Simulation summary

formula & symmetry & theory & result \\
\hline
FeAuTe$_4$ & #12 & r2SCAN+rVV10 & d ln μ/d ln V of the magnetic moment μ 0.69; bulk modulus 48.2 GPa \\
SrFeSn(PO4)3 & R-3 & r2SCAN+U & d ln μ/d ln V of the magnetic moment μ -0.02; bulk modulus 43.1 GPa \\
HfTiMoCo & #99 & r²SCAN & d ln μ/d ln V of the magnetic moment μ 2.45; bulk modulus 159 GPa \\
Sc2Co2Si & C2/c & r²SCAN & d ln μ/d ln V of the magnetic moment μ 3.66; bulk modulus 123 GPa \\
Y$_4$IrTe$_2$Se & #10 & r2SCAN+rVV10 & d ln μ/d ln V of the magnetic moment μ 2.67; bulk modulus 67.5 GPa \\
Eu$_3$Ga$_2$P$_4$ & #15 & r²SCAN & d ln μ/d ln V of the magnetic moment μ 0.00; bulk modulus 55.7 GPa \\
Fe$_6$GaAl$_5$ & #65 & r²SCAN & d ln μ/d ln V of the magnetic moment μ 0.84; bulk modulus 140 GPa \\
Li2PaWO6 & P-1 & r²SCAN & d ln μ/d ln V of the magnetic moment μ 0.21; bulk modulus 131 GPa \\
V$_2$SeS$_3$ & #6 & r2SCAN+rVV10 & d ln μ/d ln V of the magnetic moment μ 0.54; bulk modulus 34.1 GPa \\
Mn$_2$IrSi & #119 & r²SCAN & d ln μ/d ln V of the magnetic moment μ 0.98; bulk modulus 163 GPa \\
VMn$_3$Pd$_{12}$ & #123 & r²SCAN & d ln μ/d ln V of the magnetic moment μ 0.64; bulk modulus 166 GPa \\
Y$_2$Ni$_4$InGa$_3$ & #115 & r²SCAN & d ln μ/d ln V of the magnetic moment μ 1.90 \\